{"compound": "PbAgCs₂F₆", "space_group": "Fm3̄m, cubic", "method": "SevenNet-l3i5 (machine-learned potential)", "volume of the unit cell [Å³]": 829.6, "number of atoms in the cell": 40}